First-principles data

C₄H₁₄Cl₂CoN₂O₆ (P2₁/c) was studied in HSE06, where its conventional cell volume equals 635.4 Å³ and its number of atoms in the cell equals 58.